{"compound": "CuBiZrS4", "space_group": "Imma", "method": "M06", "calculated bandgap energy [eV]": 1.66}
{"compound": "Ca₂LaIr", "space_group": "Cmcm, orthorhombic", "method": "rVV10+U", "calculated bandgap energy [eV]": 0.00}
{"compound": "Al5Zn", "space_group": "P-6m2", "method": "DFT-HSE06", "calculated bandgap energy [eV]": 0.00}
{"compound": "BiSbO3", "space_group": "C2/c", "method": "DFT-HSE06", "calculated bandgap energy [eV]": 3.07}
{"compound": "KRb₂Ag₃BiSb", "space_group": "R3m, rhombohedral", "method": "WC", "calculated bandgap energy [eV]": 1.15}
{"compound": "rutile CrO2", "space_group": "P42/mnm", "system": "on the r2SCAN+U structure", "method": "HISS", "calculated bandgap energy [eV]": 0.78}
{"compound": "ditantalum pentoxide", "space_group": "Pmmn, orthorhombic", "expt.": "Ta2O5 (phase not stated): band gap = 3.9 eV", "method": "DFT-HSE06", "calculated bandgap energy [eV]": 3.79}
{"compound": "BaSrRhNiO₆", "space_group": "F4̄3m, cubic", "method": "PBEsol+SOC", "remark": "doubtful", "calculated bandgap energy [eV]": 0.00}
{"compound": "Pd₈AsP₂", "space_group": "C2/m, monoclinic", "method": "DFT-r2SCAN", "calculated bandgap energy [eV]": 0.00}
{"compound": "Ba4HoPt3O12", "space_group": "C2/m", "method": "DFT-HSE06", "remark": "4f levels left out", "calculated bandgap energy [eV]": 0.00}
{"compound": "PuP2H8Cl6", "space_group": "Fm-3m", "method": "DFT-HSE06", "calculated bandgap energy [eV]": 3.20}
{"compound": "MgMnAlS₄", "space_group": "Imma, orthorhombic", "method": "DFT-HSE06", "calculated bandgap energy [eV]": 0.00}
{"compound": "SmDyBr₃", "space_group": "C2/m, monoclinic", "method": "DFT-HSE06", "remark": "4f levels left out", "calculated bandgap energy [eV]": 1.13}
{"compound": "Li4Cu3", "space_group": "I4/mmm", "method": "HSE12s", "calculated bandgap energy [eV]": 0.00}
{"compound": "AgBSe₂", "space_group": "I4̄2d, tetragonal", "method": "DFT-r2SCAN", "calculated bandgap energy [eV]": 2.14}
{"compound": "6H-Ba₄Sb₂O₉", "method": "DFT-r2SCAN", "calculated bandgap energy [eV]": 3.74}